Simulation summary

With r2SCAN+rVV10 with HSE06 band edges, we obtain for the MoS2/GeS vdW heterojunction a conduction band offset (MoS2 relative to GeS) of -0.984 eV.